- PtTi (#166): PET-OMAD-S (machine-learned potential) relative energy vs. the P213 polymorph 231.2 meV per atom